Simulation summary

crystal & space group & system & observed & method & remark & result \\
\hline
γ-CaSO$_{4}$ & P6$_{4}$22 & - & refractive index 1.505 (soluble anhydrite); CaSO4 (anhydrite, Cmcm): electronic permittivity 2.5 (polycrystal, optical frequencies), size of the birefringence 0.044 (single crystal, average value for the natural mineral) & r2SCAN shifted to the HSE06 gap & - & zero-frequency electronic refractive index 1.55; high-frequency relative permittivity 2.41; index of refraction at 589 nm 1.56; long-wavelength refractive-index anisotropy 0.036; birefringence at 589 nm 0.038; Abbe value 77 \\
brannerite-type V$_{2}$ZnO$_{6}$ & - & Ni$_\text{Zn}$ defect, at the chemical potential limit most favorable to the defect & - & r2SCAN with HSE06 band edges & - & formation energy ΔE$_{f}$ with the Fermi level at the center of the bandgap 0.11 eV \\
CoSO$_{4}$ & P3$_{1}$21 & - & CoSO4 (phase not stated): density 3.71 g/cm³ (298 K, relative to water at 25 C) & r2SCAN+U & - & rigidity modulus 14.7 GPa; E 37.7 GPa; ν 0.28; mass per unit volume 3.25 g/cm3; modulus of hydrostatic compression 27.4 GPa; Ranganathan–Ostoja-Starzewski anisotropy index 0.52 \\
amorphous Si52La31B17 oxide & - & - & - & r2SCAN+rVV10 & a learned potential made the glass & mass density ρ$_{m}$ 3.747 g/cm3; E 61.7 GPa; average number of nearest neighbors per cation 4.87; mean nearest-neighbour bond distance 2.017 angstrom; per-atom formation energy -3.17 eV/atom \\
Cu2Al2TeS3 & C2 & S on Te's site, in the growth that favours it most & - & r2SCAN with HSE06 band edges & Its formation energy is below zero at every Fermi level, so either the crystal takes up this defect in bulk, or a competing phase that would limit it isn't listed & formation energy ΔE$_{f}$ with the Fermi level at the center of the bandgap -0.15 eV \\
Cs2NaMoF6 & Fm-3m & - & - & HSE06 & - & magnetization M 0.30 Bohr magnetons per atom \\
Sc2ZnAl2 & P4/mbm & - & - & r2SCAN & - & imaginary part of the dielectric constant due to interband transitions at 0.5 eV 61; imaginary part of the dielectric constant due to interband transitions at 0.75 eV 33; imaginary part of the dielectric constant due to interband transitions at 1 eV 31; imaginary part of the dielectric constant due to interband transitions at 1.25 eV 29; imaginary part of the dielectric constant due to interband transitions at 1.5 eV 27; imaginary part of the dielectric constant due to interband transitions at 2 eV 22 \\
Hf4Co2Ga5 & P2/m & - & - & r2SCAN & - & maximum spin moment within an atomic sphere 0.84 μB \\